According to DFT (r2SCAN), ordered HfGe0.5Si0.5O4 (space group I-4, no. 82) (+1.5% biaxial strain in the (001) plane, other dimensions held) has a mean biaxial stress (tension positive) of 9.141 GPa.
According to MS0, AuInTe2 (space group P1) (-1.6% biaxial strain in the (001) plane) has a mean biaxial stress (tension positive) of -0.478 GPa.